Simulation summary

We ran PET-MAD-S 1.6 (machine-learned potential) on orthorhombic Pb3Si3Ge2 (Pmm2) and found that its volume of the unit cell (8 atoms) is 224.1 Å³ and its volume per atom is 28.01 Å³.
When monoclinic Na5AuSe12 (P2_1) is calculated with r2SCAN+rVV10, the volume of the unit cell (36 atoms) is 935.3 Å³.
We ran HSE06+D3 on hexagonal LaHAt2 (P6_3/mmc) and found that its volume of the unit cell (8 atoms) is 255.0 Å³.
When monoclinic FeTe2O5Br (P2_1/c) is calculated with RPBE (remark: it relaxed far from the starting structure), the volume of the unit cell (72 atoms) is 1923 Å³ and the volume per atom is 26.71 Å³.
We ran PBEsol on LaPdGeN (P4/nmm) and found that its volume of the unit cell (Z = 2) is 136.8 Å³.
We ran r2SCANh on trigonal Ca2H2Te (P-3m1) and found that its volume of the unit cell is 106.6 Å³ and its number of atoms in the cell is 5.
When BaCu6CdIn6O14 (R-3) is calculated with HSE06, the volume of the unit cell (hexagonal axes) is 1231 Å³ and the number of formula units Z is 3.
When orthorhombic Ba4La4Sb3As (Amm2) is calculated with r2SCAN, the volume of the unit cell is 898.7 Å³, the number of formula units Z is 2 and the volume per atom is 37.45 Å³.
When hexagonal Cd4Pt2InAl (P-6m2) is calculated with r2SCAN, the volume of the unit cell is 155.4 Å³, the number of formula units Z is 1 and the volume per atom is 19.43 Å³.
When orthorhombic Sc5Ru4Ga (Cmmm) is calculated with r2SCAN, the volume of the unit cell is 334.0 Å³, the number of atoms in the cell is 20 and the volume per atom is 16.70 Å³.
We ran PET-MAD-S 1.6 (machine-learned potential) on monoclinic Ga5AlSb5P (Cm) and found that its volume of the unit cell (Z = 2) is 658.3 Å³ and its volume per atom is 27.43 Å³.
When trigonal Mg2YAs2 (P-3m1) is calculated with MS-PBEl, the volume of the unit cell (Z = 1) is 112.9 Å³.
When MgZn2S3 (P3m1) is calculated with MACE-MPA-0 (machine-learned potential), the volume of the unit cell is 254.5 Å³, the number of atoms in the cell is 12 and the volume per atom is 21.21 Å³.
We ran PBEsol on tetragonal SrLaRu2Si2 (P4mm) and found that its volume of the unit cell (Z = 1) is 128.9 Å³.
When half-Heusler LiZnP is calculated with PET-OMAD-S (machine-learned potential), the volume of the unit cell (Z = 4) is 182.4 Å³ and the volume per atom is 15.20 Å³.
We ran r2SCAN on cubic HfZrRhCu (F-43m) and found that its volume of the unit cell (Z = 4) is 276.6 Å³.
When GeSnS2Te2 (P-3m1) is calculated with vdW-DF-C09, the volume of the unit cell is 143.1 Å³ and the number of atoms in the cell is 6.
We ran AM05 on trigonal RbLiPtF6 (P-31c) and found that its volume of the unit cell is 305.9 Å³ and its number of atoms in the cell is 18.
When monoclinic TaSi4Ge5 (Cm) is calculated with GFN1-xTB (tight binding), the volume of the unit cell (20 atoms) is 457.0 Å³ and the volume per atom is 22.85 Å³.
We ran GFN1-xTB (tight binding) on wurtzite InAs (P63mc) and found that its volume of the unit cell is 112.4 Å³, its number of formula units Z is 2 and its volume per atom is 28.11 Å³.
When Cd3Zn2S3Se2 (P1) is calculated with PBEsol, the volume of the unit cell is 236.4 Å³ and the number of formula units Z is 1.
When orthorhombic YbBr2 (Pnnm) is calculated with HSE06, the volume of the unit cell is 195.7 Å³ and the number of atoms in the cell is 6.
We ran r2SCAN+rVV10 on orthorhombic Si2SbAs3 (Pbam) and found that its volume of the unit cell is 588.7 Å³, its number of formula units Z is 4 and its volume per atom is 24.53 Å³.
When trigonal BaCaCu2Zn2 (P-3m1) is calculated with HSE06, the volume of the unit cell (6 atoms) is 145.2 Å³.